Simulation summary

r2SCAN+rVV10 run on SiC2N4(100) (Pn-3m) on a CrN(100) (Fm-3m) substrate finished: shortest interatomic distance across the interface = 1.74 Å
r2SCAN+rVV10 run on Fm-3m Cu(110) on Pnma LaYO3(001) finished: shortest interatomic distance across the interface = 2.02 Å
r2SCAN+rVV10 run on Ag(111) (Fm-3m) on a La2Hf2O7(110) (Fd-3m) substrate finished: shortest interatomic distance across the interface = 2.28 Å, interfacial dipole = 1.13 eV
r2SCAN+rVV10 run on Fm-3m Pt(100) on F-43m BN(110) finished: shortest interatomic distance across the interface = 2.08 Å, interfacial dipole = 0.353 eV
r2SCAN+rVV10 run on Nb3B4(001) (Immm) on a SnSe(010) (Cmcm) substrate, lattice match 2 finished: shortest interatomic distance across the interface = 2.62 Å, interfacial dipole = 0.326 eV
r2SCAN+rVV10 run on NbAs(001) (I4_1md) on a LaCd(100) (Pm-3m) substrate finished: shortest interatomic distance across the interface = 2.70 Å, V_CPD = -0.155 eV
r2SCAN+rVV10 run on Al(100) (Fm-3m) on a Cu3TaSe4(100) (P-43m) substrate finished: shortest interatomic distance across the interface = 2.53 Å
r2SCAN+rVV10 run on TaGe2(10-10) (P6_222) on an AlGaAs2(100) (P-4m2) [zincblende (110)] substrate finished: shortest interatomic distance across the interface = 2.44 Å, interfacial dipole = -0.49 eV
r2SCAN+rVV10 run on In(101) (I4/mmm) on a CaSnO3(010) (Pnma) substrate finished: shortest interatomic distance across the interface = 2.19 Å, interfacial dipole = -0.374 eV
r2SCAN+rVV10 run on Cs(110) (Im-3m) on an AgCd2GaS4(010) (Pmn2_1) substrate finished: shortest interatomic distance across the interface = 3.33 Å, interfacial dipole = -1.89 eV
r2SCAN+rVV10 run on C2/m Ni3Sn4(001) on F-43m SiC(100) finished: shortest interatomic distance across the interface = 1.82 Å
r2SCAN+rVV10 run on Ni(100) (Fm-3m) on a MoO3(100) (Pnma) substrate finished: shortest interatomic distance across the interface = 1.89 Å, interfacial dipole = -1.45 eV